Computed values

Formula, Space group, Method, Result
NiCoZr4, "I422, tetragonal", DFT (PBEsol), unit-cell volume 211.4 Å³; number of atoms in the cell 12
KBa3Hg2Sb2O12, Pn-3m, r2SCAN+rVV10, unit cell volume (40 atoms) 578.8 Å³